First-principles data

formula  symmetry  functional  difference between the direct and fundamental band gaps (HSE06+SOC) [eV]  SOC-induced band gap narrowing (HSE06) [eV]
TiTaN$_3$  R3c, no. 161  HSE06 with spin-orbit coupling  0.08  0.02